DFT results

Compound & Symmetry & Functional & Volume [Å³ per atom] \\
\hline
KBi₂NbO₆ & R3 & r2SCAN & 16 \\